Simulation summary

At the HSE06 level, a Sb(Sn)-Hᵢ pair in rutile O₂Sn (P4₂/mnm, No. 136) (remark: shallow levels aren't counted) shows a lowest-energy charge state throughout the bandgap of 2 e. According to r²SCAN, F₄HgSr (P4/mmm, No. 123) has an effective mass of electrons of 0.52 m0. At the HSE06 level, F₆NaPuV (P3̄1c, No. 163) shows a smallest principal electron effective mass of 48 m0, a density of states effective mass for electrons of 24 m0, an effective density of states in the conduction band at room temperature of 2.9e+21 cm^-3, a m*_DOS,h of 17 m0 and an effective density of states for holes at room temperature of 1.8e+21 cm^-3. According to HSE06, Ag₂BeSeSnTe₃ (P1, No. 1) has a ⟨dNN⟩ for Te of 2.457 Å. At the HSE06 level, Cu3GeBr2F6 (C2/m) shows a computed band gap of 0.11 eV. According to r²SCAN, Na₂O₄Rb₂Ti (I4̄2m, No. 121) has a net magnetic moment μ of 0.00 μ_B/atom. At the r²SCAN level, Cu₂Ni₁₅Sc₂ (R3̄m, No. 166) shows a partial DOS of Sc 3d states at EF per eV and Sc atom of 0.30, a partial DOS of Ni 3d states at EF per eV and Ni atom of 1.10 and a partial DOS of Cu 3d states at EF per eV and Cu atom of 0.18. According to r²SCAN, Ag₃AsCl₂F₆ (C2/m, No. 12) has a silver 4d occupation number per atom of 9.9, an occupied Ag 4d band centre relative to the VBM of -1.81 eV, an arsenic 4s occupation number per atom of 0.6, an occupied As 4s band centre relative to the VBM of -11.70 eV, an arsenic 4p occupation number per atom of 0.9 and an occupied As 4p band centre relative to the VBM of -7.94 eV. According to r2SCAN+rVV10, Cl₈IrLi₂Na (P1̄, No. 2) has an energy above the ground-state hull of 81 meV per atom, an energy of cohesion of 3.16 eV atom⁻¹, a crystal density of 3.16 g cm⁻³, a formation energy with SOC of -1.304 eV atom⁻¹ and a cohesive energy per atom with spin-orbit coupling (SOC) of 3.09 eV atom⁻¹. At the PBEsol level, AsTeY₂ (R3̄m, No. 166) (constrained to the Y₂PTe lattice) shows an in-plane ρλ product of 15.62 10⁻¹⁶ Ω m² and a bulk resistivity × MFP, c direction of 33.27 10⁻¹⁶ Ω m². According to HSE06, diffusion of interstitial sulfur in ordered Hf₀.₅Zr₀.₅O₂ (Pc, No. 7) (ordered ferroelectric, 2- charge state) (remark: In r2SCAN a form with the displaced host atom further from the guest, or the host further rearranged, lies up to 0.2 eV below the lowest compact form) has a 2D migration barrier in the (0 1 0) plane of 1.27 eV. At the r2SCAN+SOC level, BiFeCr2O8 (C2/m) shows a Cr orbital moment for magnetization along the b axis of -0.039 μ_B.